Calculations on hexagonal CO<sub>2</sub> (space group P6<sub>2</sub>22) with MACE-MPA-0+D3(BJ) (machine-learned potential) yield a cell volume V of 76.96 Å³, a number of atoms in the cell of 9 and a volume per atom of 8.551 Å³.

Calculations on Ga3AsN2 (space group I-4m2) with MACE-MPA-0 (machine-learned potential) (remark: doubtful: it relaxed to a cell whose proportions differ from the given one's by over 8%) yield a cell volume V of 180.5 Å³ and a number of formula units Z of 2.

With r2SCAN meta-GGA, we obtain for RhO2 (space group Pa-3) a cell volume V (12 atoms) of 113.5 Å³.

Calculations on L10 PtZn with CHGNet 0.3.0 (machine-learned potential) (remark: doubtful: it relaxed to a cell whose proportions differ from the given one's by over 8%) yield a cell volume V (2 atoms) of 29.53 Å³.

With PET-OMat-S (machine-learned potential), we obtain for GeBiSbTe4 (space group I-4m2) a cell volume V of 464.4 Å³, a number of atoms in the cell of 14 and a volume per atom of 33.17 Å³.

With MACE-MPA-0 (machine-learned potential), we obtain for tetragonal SnPb<sub>3</sub>SSe<sub>3</sub> (space group I4mm) a cell volume V of 466.6 Å³, a number of formula units Z of 2 and a volume per atom of 29.16 Å³.

With SevenNet-0 (machine-learned potential), we obtain for InScO3 (space group R32) a cell volume V (hexagonal axes) of 380.0 Å³ and a number of atoms in the cell of 30.

With MACE-MPA-0 (machine-learned potential), we obtain for rhombohedral Y<sub>6</sub>TeO<sub>12</sub> (space group R-3) a cell volume V (hexagonal axes, Z = 3) of 798.6 Å³.

With SevenNet-0 (machine-learned potential), we obtain for V2TaMoO8 (space group Cmmm) a cell volume V (24 atoms) of 271.9 Å³.

Calculations on zinc-blende SnGe with rSCAN yield a cell volume V of 231.0 Å³ and a number of formula units Z of 4.

With DFT (PBEsol), we obtain for MnCoTi2O6 (space group R3) (remark: not the ground state) a cell volume V (hexagonal axes) of 302.0 Å³ and a number of formula units Z of 3.

With PET-OMat-S (machine-learned potential), we obtain for orthorhombic Mg<sub>5</sub>SSe<sub>3</sub>Te (space group Imm2) a cell volume V of 550.2 Å³ and a number of formula units Z of 2.